Simulation summary

compound & space group & system & functional & remark & result \\
\hline
K3PtF7 & P4/mbm & - & r2SCAN shifted to the HSE06 gap & - & ordinary-ray index of refraction at a wavelength of 589 nm 1.54; n_c(589 nm) 1.56 \\
VPd2 & Immm & -0.8% uniaxial strain along [001] & DFT (PBEsol) & - & lowest optical-branch frequency at the BZ center (negative for an imaginary mode) 141.1 cm⁻¹ \\
Bi2Cu2Se5 & P3m1 & non-spin-polarized & r2SCAN+rVV10 & - & formation energy from the elements -0.27 eV/atom \\
Ba2ScUO6 & Fm-3m & - & r2SCAN meta-GGA & the magnetic order is undecided & magnetization M 0.00 μB per atom \\
Sr3Mg2Au3Sn & Amm2 & - & DFT (PBEsol) & - & formation energy from the elements -0.64 eV/atom \\
MgSnTeO6 & P312 & - & r2SCAN meta-GGA & - & density 6.14 g/cm³; cohesive energy (E_coh) 4.46 eV/atom \\
PbGa4S4(111) slab & Pa-3 & - & r2SCAN meta-GGA & - & valence band maximum below the vacuum level 5.99 eV \\
BaFeH2P3O11 & P1 & - & r2SCAN+U & - & density-of-states mass of conduction electrons 22 m0; conduction-band effective DOS at 300 K 2.6e+21 per cm³; separation between the lowest conduction band and the next one of the same spin 0.01 eV; energy distance to the bottom of the conduction band of opposite spin 0.12 eV; hole effective mass 8.5 m0; hole DOS mass m_dh 6.1 m0 \\
Ag2S2O7 & P-1 & - & HSE06 hybrid DFT & - & calculated direct band gap 4.65 eV; calculated electronic band gap E_g with SOC included 4.38 eV \\
C12H14N2O & P21 & - & r2SCAN+rVV10 & - & ΔE_hull 169 meV per atom; cohesive energy (E_coh) 4.86 eV/atom; density 1.29 g/cm³ \\
La2NiRhGe4 & Amm2 & - & r2SCAN meta-GGA & - & ε″ (interband, 0.5 eV) 48; ε″ (interband, 0.75 eV) 33; ε″ (interband, 1 eV) 24; ε″ (interband, 1.25 eV) 17; ε″ (interband, 1.5 eV) 18; ε″ (interband, 2 eV) 14 \\
Rb8At3Br4 & C2/m & - & HSE06 hybrid DFT & - & calculated E_g 0.00 eV \\
Cs3Li2GaMo4O16 & I-42d & - & r2SCAN meta-GGA & - & NN Mo–O separation 1.73 angstrom; NN Ga–O separation 1.82 angstrom; NN Li–O separation 1.93 angstrom; NN Cs–O separation 3.21 angstrom \\
SrAg4Ga2 & I4/mmm & - & r2SCAN+rVV10 & - & B_0 76 GPa \\
Sr3Ca3TiS8 & R-3m & - & r2SCAN+rVV10 & - & root mean square atomic displacement (Sr, ∥ c, 298 K) 0.086 angstrom; rms displacement of Sr perpendicular to c at 298 K 0.096 angstrom; root mean square atomic displacement (Ca, ∥ c, 298 K) 0.097 angstrom; rms displacement of Ca perpendicular to c at 298 K 0.092 angstrom; root mean square atomic displacement (Ti, ∥ c, 298 K) 0.092 angstrom; rms displacement of Ti perpendicular to c at 298 K 0.094 angstrom \\
Hf2Co7 & Fmmm & - & r2SCAN meta-GGA & - & V_zz at the Hf nucleus 9.60 ×10²¹ V/m²; EFG asymmetry (Hf) 0.49; magnitude of C_Q(Hf) 782 MHz; maximum hafnium nuclear quadrupole resonance (NQR) frequency 163 MHz \\
Sn2BiSb & R-3m & - & r2SCAN+rVV10 & - & formation energy from the elements 0.03 eV/atom \\
Pb4Y3BiO14 & R-3m & - & HSE06 hybrid DFT & - & calculated direct band gap 2.61 eV; calculated electronic band gap E_g with SOC included 2.46 eV; calculated spin-orbit-corrected direct band-gap energy 2.58 eV \\
ZnBeSe2 & P3m1 & - & r2SCAN meta-GGA & - & vibrational free energy F_vib at T = 50 K 42 meV per atom; vibrational free energy F_vib at T = 100 K 39 meV per atom; vibrational free energy F_vib at T = 200 K 23 meV per atom; vibrational free energy F_vib at T = 298 K -2 meV per atom; vibrational free energy F_vib at T = 600 K -121 meV per atom; vibrational free energy F_vib at T = 1000 K -337 meV per atom \\
ZrTa3Cr8 & P-4m2 & - & DFT (PBEsol) & - & lowest optical-branch frequency at the BZ center (negative for an imaginary mode) 113.4 cm⁻¹ \\
TlAgS & Pnma & - & r2SCAN meta-GGA & - & electron effective mass m_e* along the b direction 0.20 m0; electron m* (∥ c) 0.44 m0; m_e* along a 1.0 m0 \\
Ga2Te5 & C2/m & temperature: 300 & derived from AMSET without the carriers' screening of phonons (r2SCAN's bands fitted to HSE06's, with spin-orbit coupling), and from the phonons' Boltzmann equation (r2SCAN+rVV10) & - & dimensionless figure of merit at 600 K, optimized over hole concentration, with the phonon thermal conductivity scaled from 300 K 0.39 \\
alpha-GeTe & R3m & Na-for-Ge substitution (Na_Ge), in the growth limit that most favours this defect & r2SCAN+rVV10 with HSE06 band edges & - & defect formation energy at mid-gap -0.15 eV \\
FrCuUS3 & Cmcm & - & r2SCAN+rVV10 & - & ΔE_hull 0.0 meV per atom; density 6.41 g/cm³; formation energy E_f calculated with spin–orbit coupling (SOC) -1.482 eV/atom \\
Rb2CeCl8 & C2/m & - & r2SCAN+rVV10 & - & first-neighbor distance r(Cl–Cl) 2.06 angstrom; NN Ce–Cl separation 2.62 angstrom; NN Rb–Cl separation 3.17 angstrom \\
Al2SiSe & I-42d & at 300 K & r2SCAN meta-GGA & - & cubic-to-harmonic force ratio in percent at classical thermal displacements 18; percent of heat-carrying phonon scattering due to four-phonon processes 7; percent of lattice heat conduction due to interband phonon tunneling 1 \\
Ca2CuO2F2 & I4/mmm & - & vdW-DF2 & - & formation energy from the elements -2.93 eV/atom \\
ordered Cd0.2Hg0.8Se0.2Te0.8 & Imm2 & - & PET-OMAD-S (machine-learned potential) & - & volume per atom 33.4 Å³ per atom \\
Ca5LaPt6 & Cmmm & - & r2SCAN meta-GGA & - & real dielectric function ε_1(633 nm) -12; ε_2 at 633 nm 19 \\
BaO & P63/mmc & - & r2SCAN+rVV10 & - & Ba RMS displacement per axis at 298 K 0.111 angstrom; O RMS displacement per axis at 298 K 0.131 angstrom \\
Sc2HfPt3 & Immm & - & r2SCAN meta-GGA & - & worst-axis ρ_0λ 37.9 ×10⁻¹⁶ Ω m² \\
Ti2O & Cmcm & - & SCAN & doubtful: it includes the strain energy of another functional's geometry & formation energy from the elements -1.98 eV/atom \\